Simulation summary

Ta2BP (R-3m); SevenNet-0 (machine-learned potential); conventional cell volume (hexagonal axes, Z = 3): 173.3 Å³
SiSn (P63/mmc); GFN1-xTB (tight binding) (remark: doubtful: it relaxed to a cell whose proportions differ from the given one's by over 8%); conventional cell volume: 74.49 Å³; number of formula units Z: 2; volume per atom: 18.62 Å³
Ba4Mg2BiAsSb2 (Pm); PET-MAD-S 1.6 (machine-learned potential); conventional cell volume (10 atoms): 371.2 Å³; volume per atom: 37.12 Å³
TlBi2O4I (P4/mmm); vdW-DF-cx; conventional cell volume: 146.4 Å³; number of formula units Z: 1; volume per atom: 18.30 Å³
calcium platinum silicide (CaPtSi) (P213); r²SCAN; conventional cell volume: 255.4 Å³; number of formula units Z: 4; volume per atom: 21.28 Å³
calcium tin germanide (Ca4Sn5Ge2) (P2/m); r²SCAN; conventional cell volume (Z = 1): 299.5 Å³
CsPbAs (R3m); GGA-PBEsol; conventional cell volume (hexagonal axes): 330.3 Å³; number of formula units Z: 3
KLiB2O4 (P21); HSE; conventional cell volume: 210.4 Å³; number of atoms in the cell: 16
WC-type tantalum carbide; GGA-PBEsol; conventional cell volume (Z = 1): 22.62 Å³
LuPt2Si (Pnma); r²SCAN; conventional cell volume (Z = 4): 269.3 Å³; volume per atom: 16.83 Å³
intermetallic Pt3Cu (Pmmm); MACE-MPA-0 (machine-learned potential); conventional cell volume (Z = 1): 59.24 Å³
C54 titanium disilicide (Fddd); r²SCAN; conventional cell volume: 335.0 Å³; number of atoms in the cell: 24